At the PBE+U level, Mn4Pb2O9F2 in C2/m shows a conventional cell volume of 408.3 Å³ and a number of atoms in the cell of 34. At the r2SCAN meta-GGA level, CdO₆Sb₂ in P3̄1m shows a volume of the unit cell of 115.9 Å³, a number of atoms in the cell of 9 and a volume per atom of 12.88 Å³. According to HSEsol, Pb₅S₄Te in C2/m has a volume of the unit cell of 541.6 Å³ and a number of formula units Z of 2. According to DFT (PBEsol), WRuIrCo in Pmmm has a unit cell volume of 52.83 Å³, a number of formula units Z of 1 and a volume per atom of 13.21 Å³.